Computed values

We ran r2SCAN+rVV10 and r2SCAN on tetragonal indium aluminum antimonide (In3AlSb4) [I-42m] and found that its Tr(ε_∞)/3 is 13.28.
We ran r2SCAN on orthorhombic magnesium platinum oxide (MgPt3O6) [Cmmm] and found that its Tr(ε_∞)/3 is 10.27.
We ran r2SCAN on orthorhombic Al2BaSi3O4N4 [Cmc21] and found that its Tr(ε_∞)/3 is 3.22.